Simulation summary

| Compound | Symmetry | System | Method | Remark | Result |
|---|---|---|---|---|---|
| ilmenite-type zinc metagermanate | R-3, rhombohedral | - | r2SCAN | - | softest optical mode frequency at q = 0 (negative if unstable) 132.4 cm^-1; mean clamped-ion dielectric constant 4.009; n_avg (long-wavelength limit, mean over directions) 2.002 |
| crystalline Mo3ZrC4 on amorphous HfO2 with 7 O/nm² between them | - | - | r2SCAN with HSE06 band edges | a learned potential made the glass; doubtful | hole injection barrier 3.422 eV |
| LaSnS | P4/nmm | - | HSE06 | - | computed E_g^SOC 0.00 eV |
| BiI3 | P-31m | interstitial I | HSE06 | - | (+/-) level relative to the valence band maximum 1.57 eV; (+/-) level's depth below the conduction band minimum 1.31 eV |
| HfNF | P21/c | - | r2SCAN | - | band gap pressure coefficient 1.0 meV/GPa; computed slope of E_g versus the natural logarithm of volume -0.15 eV; computed direct band gap deformation potential ∂E_g,dir/∂ln V -0.33 eV; bulk modulus −V(∂P/∂V) 148 GPa |
| Sc2Cr2Ge2C | I4/mmm, tetragonal | - | r2SCAN | - | net spin moment 0.00 Bohr magnetons per atom |
| ordered Cd0.875Zn0.125Te | F-43m, cubic | point defect H_i | r2SCAN+rVV10 with HSE06 band edges | - | (+/-) level relative to the valence band maximum 1.02 eV; (+/-) level's depth below the conduction band minimum 0.59 eV |
| C4H8N2O3 | P21/c, monoclinic | - | r2SCAN+rVV10 | - | effective hole mass parallel to b 12 mₑ; hole effective mass m_h* at 4° from the (001) normal 14 mₑ; effective hole mass along a direction 4° from the a axis 34 mₑ |
| Nb3C2 | R-3c | - | HSE06 | - | softest optical mode frequency at q = 0 (negative if unstable) 149.2 cm^-1 |
| NbCuGe2 | P4/nmm, tetragonal | - | r2SCAN | - | density of states at the Fermi energy 0.26 per eV per atom |
| trigonal yttrium oxyfluoride | - | point defect Fe_i | HSE06 | further charges may be stable | (4+/3+) level relative to the valence band maximum 0.92 eV; (4+/3+) level's depth below the conduction band minimum 5.72 eV; (3+/2+) level relative to the valence band maximum 0.97 eV; (3+/2+) level's depth below the conduction band minimum 5.68 eV; (2+/+) level relative to the valence band maximum 2.93 eV; (2+/+) level's depth below the conduction band minimum 3.71 eV |
| SnAs2Se4 | R-3m, rhombohedral | - | r2SCAN+rVV10 | - | atomic volume 24.0 Å³ per atom |
| ScVRh4Ga2 | P4/mmm, tetragonal | - | r2SCAN | - | ⟨ε_2^inter⟩ (800–2500 nm) 29 |
| BiAsTe3 | P21/m, monoclinic | - | r2SCAN + SOC | The undoped crystal's own electrons and holes change the coefficient by 10 μV/K or more up to 10¹⁸ per cm³ at 300 K, up to 10²⁰ at 600 K and up to 10²⁰ at 900 K, and the second set's often at heavier doping and lower temperature too. Those values, of which some even have their sign reversed, hang on the gap, and on giving electrons and holes the same relaxation time. r2SCAN usually makes a gap too narrow. HSE06 gives these bands a gap of 0.40 eV | Seebeck coefficient S of the undoped material at 300 K -77 uV/K; Seebeck coefficient S of the undoped material at 600 K -74 uV/K; Seebeck coefficient S of the undoped material at 900 K -65 uV/K |
| silicon | Ia-3, cubic | at a pressure of 8 GPa | modified Tersoff (force field) | - | softest optical mode frequency at q = 0 (negative if unstable) -116.7 cm^-1 |
| ScCu5Zn2 | P4/mmm | - | r2SCAN | - | electric field gradient (EFG) V_zz at scandium nuclei -0.53 ×10²¹ V/m²; EFG asymmetry parameter η at the Sc site 0.00; Sc quadrupolar coupling constant C_Q (absolute value) 2.82 MHz; highest-frequency Sc NQR line 0.603 MHz |
| SrIrIn | Pnma, orthorhombic | - | r2SCAN | - | In quadrupolar coupling constant C_Q (absolute value) 88.9 MHz; highest-frequency In NQR line 14.3 MHz |
| CBr3F3Ge | C2/m | - | HSE06+D3 | - | electron effective mass m* 1.79 mₑ |
| ordered CdTe0.25Se0.75 | R3m, rhombohedral | point defect H_i | DD-RSH-CAM | - | (+/0) level relative to the valence band maximum 1.30 eV; (+/0) level's depth below the conduction band minimum 0.01 eV |
| SrCa7Mg5 | Imm2 | - | r2SCAN | - | Bader partial charge averaged over Sr sites 1.16 e; Bader partial charge averaged over Ca sites 0.97 e; Bader partial charge averaged over Mg sites -1.59 e |
| KAlB14 | Imma, orthorhombic | - | r2SCAN | - | electron DOS effective mass 0.82 mₑ; effective density of states in the conduction band at 300 K 1.9e+19 cm⁻³; CB1–CB2 separation 0.30 eV; m_h 1.0 mₑ; m_h* (DOS) 1.3 mₑ; valence band effective density of states N_v at 300 K 3.7e+19 cm⁻³ |
| Ca3Pd4Sb4 | Immm, orthorhombic | - | r2SCAN | - | ρλ along the worst axis 37.0 ×10⁻¹⁶ Ω m² |
| CoRhIr | P3m1 | - | r2SCAN | - | 3d orbital population per Co atom (occupied states) 7.6; centroid of the occupied Co 3d PDOS (E_F = 0) -2.84 eV; 4d orbital population per Rh atom (occupied states) 8.2; centroid of the occupied Rh 4d PDOS (E_F = 0) -3.09 eV; 5d orbital population per Ir atom (occupied states) 7.9; centroid of the occupied Ir 5d PDOS (E_F = 0) -3.72 eV |
| Zn2Ni3SbO8 (10-11) surface | R-3m, rhombohedral | - | r2SCAN | - | electron work function 4.26 eV |